Computed values

1. cobalt distannide (CoSn2) [I4/mcm, no. 140], uniaxial strain ∥ [100]: +2%: PBEsol+DMFT γel 4.671 mJ/(mol K²)
2. Mo2GaC MAX phase [P63/mmc], +4.5% shear strain between [1-100] and [11-20]: PBEsol+DMFT γel 6.196 mJ/(mol K²)
3. BaCuSO [Pmmm, no. 47]: PBEsol+DMFT γel 4.520 mJ/(mol K²)
4. Ti2FeCo2 [Immm, no. 71], uniaxial strain ∥ [001]: +2%: PBEsol+DMFT γel 38.635 mJ/(mol K²)
5. Ni4Au [Immm, no. 71]: PBEsol+DMFT γel 110.50 mJ/(mol K²)
6. NbIrCuAl [P4/nmm, no. 129]: PBEsol+DMFT γel 5.212 mJ/(mol K²)
7. LaPdGe2 [Cmcm], (001) surface, 4.4 Å film: PBEsol+DMFT γel 6.792 mJ/(mol K²)
8. LiScPdGe [P-43m, no. 215], -1.5% equibiaxial strain in (111): PBEsol+DMFT γel 5.752 mJ/(mol K²)